DFT results

We ran r2SCAN+U on Y2MnO4(AsO4) [I-4m2] (at 600 K) and found that its median mean free path of heat carriers is 15 nm, its median group velocity of heat-carrying phonons is 3.5 km/s and its median relaxation time of heat-carrying phonons is 4.0 ps.
When Ga_Ge in Ge7 Si25 [P1] (crystallographic site 1a located at 1.0, 0.99, 0.25) is calculated with DD-RSH-CAM, the (−1/0) acceptor level above the valence band is 0.03 eV and the (−1/0) acceptor level below the conduction band is 0.97 eV.
We ran r2SCAN on O3 Pu1 Tl1 [Fd-3m] and found that its mean atomic volume is 17.8 Å³ per atom.
When scheelite-type CaWO4(112) on a hexagonal In2Se3(10-10) substrate is calculated with r2SCAN+rVV10, the work of separation per unit area is 0.531 J/m², the minimum interfacial distance is 2.16 Å and the interface dipole potential is -0.302 eV.
We ran r2SCAN with HSE06 band edges on Mg_As in Ag1 As1 Mg1 O4 [I-4] (remark: further charges may be stable) and found that its E_ZPL (hole capture, initial charge -1) is 1.77 eV, its relaxation energy for hole capture in charge state -1 is 0.61 eV, its ⟨ħω⟩ (h⁺ capture, initial q = -1) is 36 meV, its classical energy barrier for hole capture by multiphonon emission at charge -1 is 0.55 eV, its luminescence band maximum for radiative capture of a hole by the defect with charge -1 is 1.16 eV and its free-to-bound emission linewidth at 300 K (hole capture in charge state -1) is 0.45 eV.
When Co3 Fe2 Mn1 [P4/mmm] is calculated with PBEsol+DMFT at 600 K with a fixed double counting, paramagnetic, the charge gap of the paramagnetic DMFT solution is 0.0 eV, the largest instantaneous local magnetic moment along one axis from DMFT is 3.58 Bohr magnetons and the max. long-lived local moment m_z (DMFT, PM phase) is 3.38 Bohr magnetons.
We ran r2SCAN on D03 Ta3W [Fm-3m] and found that its mean atomic volume is 17.4 Å³ per atom.
We ran r2SCAN on Cr1 Mn1 Ta1 Ti1 [F-43m] and found that its plasma energy is 5.45 eV, its r.m.s. Fermi speed is 4.21 ×10⁵ m/s, its figure of merit ρ_0λ is 7.55 ×10⁻¹⁶ Ω m² and its charge-current spin polarization P_j is -46 %.
We ran r2SCAN+rVV10 on Bi1 Gd3 I4 O4 [Amm2] and found that its conduction-band mass along the layers is 2.9 mₑ, its DOS effective mass m_d* of the conduction band is 6.0 mₑ, its conduction band effective density of states N_c at 300 K is 3.7e+20 cm⁻³, its energy difference from the first conduction band to the next with the same spin is 0.01 eV, its hole mass is 0.84 mₑ and its in-plane hole effective mass m*_h,∥ is 0.56 mₑ.
When Si0.68Li0.21Y0.11O1.63 glass is calculated with r2SCAN+rVV10 (remark: a learned potential made the glass), the Cahill-Watson-Pohl minimum thermal conductivity at T = 300 K is 1.0 W m-1 K-1, the κ_min (Cahill-Pohl, high-T limit) is 1.2 W m-1 K-1, the longitudinal sound velocity v_l is 5.48 km/s and the shear sound velocity is 3.27 km/s.
We ran r2SCAN on P2 Sn1 Zn1 [P-4m2] (remark: signs depend on the cell's orientation) and found that its optical-phonon contribution to the Pockels tensor element r51 is -0.66 pm/V and its optical-phonon contribution to the Pockels tensor element r13 is -0.92 pm/V.
When Ca2CoMoO6 [P21/c] is calculated with r2SCAN+U, the largest local moment is 2.60 Bohr magnetons, the volume magnetization μ_0M is 0.00 T and the energy advantage of parallel spin alignment over the best alternative arrangement is -11 meV per magnetic atom.